formula & space group & method & result \\
\hline
KBa12Sr3Ir8Ta8O48 & F-43m & GGA-PBEsol & volume of the unit cell (320 atoms) 4134 Å³ \\
cobalt aluminum oxide (CoAlO$_3$) & P6$_3$/mmc, hexagonal & r²SCAN & volume of the unit cell (Z = 2) 89.50 Å³ \\
Sc$_4$CSn$_2$ & I4/mmm, tetragonal & r²SCAN & volume of the unit cell (14 atoms) 296.1 Å³; volume per atom 21.15 Å³ \\
bismuth tin selenide (Bi$_2$SnSe$_4$) & R-3m, rhombohedral & r²SCAN+rVV10 & volume of the unit cell (hexagonal axes) 597.2 Å³; number of atoms in the cell 21 \\
AgCs$_2$PS$_4$ & P-1, triclinic & r²SCAN+rVV10 & volume of the unit cell 461.1 Å³; number of formula units Z 2 \\
wurtzite cadmium telluride & P6$_3$mc, hexagonal & SevenNet-0+D3(BJ) (machine-learned potential) & volume of the unit cell 139.2 Å³; number of atoms in the cell 4 \\
scandium zirconium sulfide (Sc$_6$Zr$_2$S$_9$) & P-31m, trigonal & r²SCAN+rVV10 & volume of the unit cell 311.4 Å³; number of atoms in the cell 17; volume per atom 18.32 Å³ \\
Ho5Os4Ge10 & P4/mbm & r²SCAN & volume of the unit cell (38 atoms) 723.5 Å³; volume per atom 19.04 Å³ \\
ZrVSb & I4/mmm & HSEsol+SOC & volume of the unit cell 224.6 Å³; number of atoms in the cell 12 \\
Ba$_2$N$_2$F & C2/c, monoclinic & r²SCAN & volume of the unit cell (Z = 4) 396.4 Å³ \\
indium tin silicide (In$_2$Sn$_3$Si$_2$) & P1, triclinic & r²SCAN & volume of the unit cell (77 atoms) 2225 Å³ \\
ordered CuIn$_{0.5}$Ga$_{0.5}$Se$_{1.5}$S$_{0.5}$ & P1, triclinic & r²SCAN & volume of the unit cell 178.4 Å³; number of atoms in the cell 8 \\
Sr5Bi2OTe & P4/mmm & r²SCAN & volume of the unit cell (9 atoms) 301.7 Å³ \\
CdPb$_5$Se$_3$Te$_3$ & P3m1, trigonal & LDA & volume of the unit cell 342.1 Å³; number of atoms in the cell 12 \\
Cd$_4$TeS$_3$ & R3m, rhombohedral & r²SCAN & volume of the unit cell (hexagonal axes) 661.7 Å³; number of formula units Z 3 \\
ordered W$_{0.5}$Mo$_{0.5}$C & Imm2, orthorhombic & GGA-PBEsol & volume of the unit cell 163.6 Å³; number of atoms in the cell 16 \\